Computed values

compound; symmetry; functional; refractive index in the long-wavelength limit; high-frequency dielectric constant ε∞; n at 589 nm; static electronic birefringence; Δn at 589 nm; Abbe value
CaOSeZn; #29; r2SCAN shifted to the HSE06 gap; 2.18; 4.75; 2.28; 0.088; 0.110; 15